Computed values

formula  space group  theory  bulk modulus [GPa]
MoGaAl  P3212  r²SCAN+rVV10  161
double perovskite CoSr<sub>2</sub>TeO<sub>6</sub>  -  r²SCAN+U  139
hexagonal ZnMgTm  P-62m, #189  r²SCAN+rVV10  64
triclinic VSnGaO<sub>5</sub>  P-1, #2  r²SCAN+U  121
rhombohedral Sr<sub>2</sub>CaAs<sub>2</sub>O<sub>8</sub>  R-3m, #166  r²SCAN  96
cubic InCuNiMn  F-43m, #216  r²SCAN  128
trigonal GaTlSSe  P3m1, #156  DFT-LDA  34
CaLaCuIn  F-43m  r²SCAN  48
hexagonal Ti<sub>4</sub>Sc<sub>3</sub>  P6<sub>3</sub>/m, #176  r²SCAN  75
orthorhombic PtNiY  Imma, #74  r²SCAN  155
cubic SnAu<sub>4</sub>Sb<sub>3</sub>  Pm-3m, #221  r²SCAN  90
monoclinic Nb<sub>5</sub>SnSe<sub>8</sub>  C2/m, #12  r²SCAN  72
Ba3TiSn2O9  P-3m1  HSE  168
cubic ordered Mg<sub>0.75</sub>Cd<sub>0.25</sub>Te  P-43m, #215  r²SCAN+rVV10  40
tetragonal AlAg<sub>6</sub>Mg  P4/mmm, #123  r²SCAN  100
trigonal Au<sub>2</sub>Pt<sub>2</sub>Mo  P-3m1, #164  EAM (force field)  184
tetragonal N<sub>4</sub>H<sub>16</sub>HgBr<sub>6</sub>  P4/mnc, #128  r²SCAN+rVV10  18
monoclinic SrNaSbO<sub>4</sub>  P2<sub>1</sub>/c, #14  r²SCAN  82
cubic AgMg<sub>2</sub>Sc  F-43m, #216  r²SCAN  61
Mg2CaI6  C2/m  PET-OMat-S+D3(BJ) (machine-learned potential)  15
tetragonal Cd<sub>2</sub>Ge<sub>7</sub>O<sub>16</sub>  P-4b2, #117  r²SCAN  131
rhombohedral Zn<sub>3</sub>CdBe<sub>3</sub>Se<sub>7</sub>  R3m, #160  PET-OMAD-S (machine-learned potential)  65
SrPd2Zn3  P6/mmm  r²SCAN  89
triclinic Ti<sub>8</sub>NiCa<sub>3</sub>F<sub>40</sub>  P1, #1  GGA-PBEsol  23
InS  C2/m  r²SCAN  27
In3SeS3  R3m  r²SCAN+rVV10  43
half-Heusler ZrNiGe  F-43m  r²SCAN  150
monoclinic NbNpO<sub>4</sub>  C2/c, #15  r²SCAN  127
tetragonal Pt<sub>12</sub>VTi<sub>3</sub>  P4/mmm, #123  r²SCAN  254
Ba2ZnSnS5  Cmc21  r²SCAN+rVV10  46
Ta3W2Pd  P4/mmm  r²SCAN  238
CaIn2Sb2  P63/mmc  r²SCAN+rVV10  44